Calculated properties

Q: What does HSE06+SOC give for n-type carriers in cristobalite-type BPO$_4$?
A: The Seebeck coefficient at 600 K (doping 1e+18 per cm³) is -508 μV/K, the Seebeck coefficient at 600 K (doping 1e+19 per cm³) is -312 μV/K and the Seebeck coefficient at 600 K (doping 1e+20 per cm³) is -135 μV/K.

Task: estimate the r2SCAN result for Y$_6$S$_5$(10-1) surface (C2/m, monoclinic) (terminated by Y$_6$S$_5$ over Y$_6$S$_5$).
Answer: outer atoms move out from slab middle (S) 0.18 Å

Q: What does r2SCAN+DMFT at 600 K with a fixed double counting give for Fe$_3$Sb (P6$_3$/mmc, hexagonal) (double counting: fixed, kelvin: 600)?
A: The magnetic ions' share of the states at the poorer edge of the gap by DMFT, taken as 0 if there is no gap or a wide band sets it is 0.00 %.

Q: What does r2SCAN with HSE06 band edges give for a samarium-for-indium substitution in rhombohedral InF₃ (R3̄c, No. 167) (in the growth that favours it most)?
A: The formation energy with Fermi level in mid gap is 0.82 eV.

Task: estimate the PBEsol result for TiIrRuCu (Pmmm, orthorhombic).
Answer: formation energy -0.36 eV per atom

Q: What does r2SCAN+rVV10 give for hafnium zirconium yttrium scandium oxide glass (Hf$_{0.36}$Zr$_{0.28}$Y$_{0.2}$Sc$_{0.16}$O$_{1.82}$) (remark: a learned potential made the glass)?
A: The Cahill-Pohl minimum thermal conductivity at 300 K is 0.97 W/(m K), the Cahill-Pohl minimum thermal conductivity at high temperature is 1.1 W/(m K), the longitudinal speed of sound is 5.25 km/s and the transverse speed of sound is 2.75 km/s.

Q: What does r2SCAN+U and HSE06 give for BaLa$_2$Cr$_2$TiO$_9$ (Cmmm, orthorhombic)?
A: The static dielectric constant is 66.1.

Q: What does LDA give for InGaSSe2 (Cc)?
A: The hole mass (harmonic mean over directions) is 0.393 m_e and the energy of mixing from In2SSe2 and Ga2SSe2 in the I41md structure is -3.667 meV/atom.

Task: estimate the DD-RSH-CAM result for a missing O atom (VO) in Rb$_2$MoO$_2$F$_4$ (Ama2, orthorhombic) (remark: further charges may be stable).
Answer: transition level above valence band (+2/+1) 2.62 eV and transition level below conduction band (+2/+1) 5.44 eV

Q: What does r2SCAN+rVV10 give for stibnite Sb$_2$S$_3$?
A: The theoretical least direct gap with spin-orbit coupling is 1.48 eV.
As measured, it has a smallest direct gap of 1.72 eV (single crystal, optical absorption).

Q: What does r2SCAN give for LaPdPt (Cmcm)?
A: The nearest neighbours (Pd–Pt) is 2.82 Å and the nearest neighbours (La–Pd) is 2.85 Å.

Task: estimate the r2SCAN+rVV10 shifted to the HSE06 gap result for LiAgH$_2$F$_8$ (P-1, triclinic).
Answer: refractive index at 589 nm (at 33° from a) 1.85, refractive index at 589 nm (at 31° from b) 1.89 and refractive index at 589 nm (nearly perpendicular to the ab plane) 1.95